Computed values

amorphous Al66Hf34 oxide / r²SCAN with HSE06's shift (remark: a learned potential made the glass) / theoretical Tauc gap energy E$_T$: 5.905 eV / refractive index at a wavelength of 633 nm: 1.854
Sr2SiTe2Se2 in P21/m / r²SCAN+rVV10 / square root of the a-axis mean-square displacement of Sr at 298 K: 0.128 Å / rms displacement of Sr along the b axis at 298 K: 0.148 Å / root mean square atomic displacement (Sr, ∥ c, 298 K): 0.107 Å / square root of the a-axis mean-square displacement of Si at 298 K: 0.104 Å / rms displacement of Si along the b axis at 298 K: 0.105 Å / root mean square atomic displacement (Si, ∥ c, 298 K): 0.106 Å
Ge3As2P in C2/m / r²SCAN+rVV10 / formation enthalpy: -0.04 eV per atom
SrAgP(10$\bar{1}$0) [P6$_3$/mmc]/NiCl$_2$(0001) [R$\bar{3}$m] interface / r²SCAN+rVV10 with HSE06 band edges / valence band offset of the film with respect to the substrate: 3.44 eV / conduction band offset of the film with respect to the substrate: 0.147 eV
Rb$_3$La$_2$BiSe$_6$ in C2/m / r²SCAN+rVV10 / V$_{zz}$(La): 4.52 ×10²¹ V/m² / asymmetry parameter of the electric field gradient at La: 0.00 / La quadrupolar coupling constant C$_Q$ (absolute value): 22.5 MHz / frequency of the uppermost La NQR line: 4.83 MHz / V$_{zz}$(Bi): -6.53 ×10²¹ V/m² / asymmetry parameter of the electric field gradient at Bi: 0.01
BaTe$_3$O$_7$ in P2$_1$/c / DFT-r2SCAN / elastic constant C$_{46}$: -4.3 GPa
monoclinic HfO$_2$ in P2$_1$/c, scandium-calcium pair ($\mathrm{Sc_{Hf}}$–$\mathrm{Ca_{Hf}}$) / DFT-r2SCAN (remark: the host may rearrange around Ca_Hf–Sc_Hf(0); the host may rearrange around Ca_Hf–Sc_Hf(-1)) / charge-state transition level (0/-) referenced to the VBM: 0.25 eV
AlB3P2Sb2 in Cmm2 / MS1 / volume per atom: 17.1 A^3/atom
Ca$_3$Ni$_3$Zn in Cmcm / DFT-r2SCAN / elastic constant C$_{11}$: 103 GPa / elastic constant C$_{12}$: 40.0 GPa / elastic constant C$_{13}$: 48.4 GPa / elastic constant C$_{22}$: 80.3 GPa / elastic constant C$_{23}$: 42.2 GPa / elastic constant C$_{33}$: 100 GPa
Ti$_5$Co$_6$Cu in Immm / DFT-r2SCAN / elastic constant C$_{11}$: 289 GPa / elastic constant C$_{12}$: 117 GPa / elastic constant C$_{13}$: 92.4 GPa / elastic constant C$_{22}$: 260 GPa / elastic constant C$_{23}$: 120 GPa / elastic constant C$_{33}$: 281 GPa
Nb5Sn in Cmmm, (100) surface, 6.9 Å film / r²SCAN+SOC (remark: doubtful: it includes the strain energy of another functional's geometry) / surface energy γ: 2.14 J m⁻²
CdSO3 in R-3 / DFT-r2SCAN / conduction-band effective mass: 0.69 m0
C$_{10}$Br$_{22}$ in P$\bar{1}$, (100) biaxial strain, ε = -1.6% / rVV10 / mean density of states in a window of roughly ±0.4 eV centred on E$_F$: 0.150 states/eV per atom / ΔE vs. the undeformed cell: 1.217 meV per atom / mean in-plane stress σ$_∥$ (positive = tensile): -0.514 GPa
CoBiS in Pmn21 / DFT-r2SCAN / lowest zone-center optical phonon frequency (negative if imaginary): 86.48 cm^-1
Ta$_4$N$_5$(001) [I4/m]/SrS(100) [Fm$\bar{3}$m] junction / r²SCAN+rVV10 (remark: this method failed a lab check: work of separation) / work of separation per unit area: 0.803 J m⁻²
Cd$_2$Zr$_3$O$_8$ in C2/m, -1.6% uniaxial deformation along [001] / DFT-r2SCAN / lowest zone-center optical phonon frequency (negative if imaginary): 89.22 cm^-1 / mean high-frequency relative permittivity: 4.153 / direction-averaged n(0): 2.038